Calculated properties

orthorhombic YbRuO3 in #62 by r2SCAN => volume of the unit cell (Z = 4) 225.0 Å³
orthorhombic MnAmSe3 in #63 by r2SCAN => cell volume V 447.8 Å³, number of formula units Z 4
tetragonal Sc2Cu2Sn in #127 by r2SCAN => unit cell volume 178.2 Å³, number of formula units Z 2
tetragonal Ca2AgGa in #123 by HSEsol => cell volume 97.48 Å³, number of formula units Z 1